Lu3In5 (space group Cmmm) by HSE06 hybrid DFT → volume of the conventional unit cell (Z = 2) 395.6 Å³
Sc2SiSe (space group I4_1/amd) by r2SCAN+rVV10 → volume of the conventional unit cell 325.4 Å³, number of atoms in the cell 16
Ru4Ni5 (space group I4/mmm) by MACE-MPA-0 (machine-learned potential) → volume of the conventional unit cell 223.5 Å³, number of formula units Z 2
Mn4CoGa (space group C2/m) by PET-OMat-S (machine-learned potential) → volume of the conventional unit cell (12 atoms) 141.8 Å³, volume per atom 11.82 Å³
In3NP2 (space group C222) by PET-OMAD-S+D3(BJ) (machine-learned potential) → volume of the conventional unit cell (24 atoms) 507.3 Å³
TlRbLi2Te2 (space group P4mm) by DFT (PBEsol) → volume of the conventional unit cell (Z = 1) 179.5 Å³, volume per atom 29.91 Å³
Pt6Zn2N (space group Fm-3m) by PET-OMat-S (machine-learned potential) → volume of the conventional unit cell 529.2 Å³, number of formula units Z 4
AsGaB2N4 (space group Pm) by DFT-LDA → volume of the conventional unit cell 69.03 Å³, number of atoms in the cell 8, volume per atom 8.629 Å³
Cs3In2Cl6 (space group I4/mmm) by r2SCAN+rVV10 → volume of the conventional unit cell (Z = 2) 732.6 Å³, volume per atom 33.30 Å³
CaAl2Se4 (space group I-4) by r2SCAN+rVV10 → volume of the conventional unit cell (14 atoms) 362.0 Å³, volume per atom 25.86 Å³
AlB2-type tungsten diboride (space group P6/mmm) by DFT-LDA → volume of the conventional unit cell (3 atoms) 25.69 Å³, volume per atom 8.565 Å³
HfPd (space group Pmma) by r2SCAN meta-GGA → volume of the conventional unit cell (4 atoms) 72.74 Å³
K4CdP2 (space group R-3m) by DFT (PBEsol) → volume of the conventional unit cell (hexagonal axes, Z = 3) 738.2 Å³
Cs2CrO4 (cesium chromate) (space group P-3m1) by r2SCAN meta-GGA → volume of the conventional unit cell (Z = 2) 310.9 Å³
Mn3Pd12Zn (space group P4/mmm) by r2SCAN meta-GGA → volume of the conventional unit cell 236.2 Å³, number of formula units Z 1
ScMoGaC (space group P6_3mc) by r2SCAN meta-GGA → volume of the conventional unit cell (Z = 2) 115.7 Å³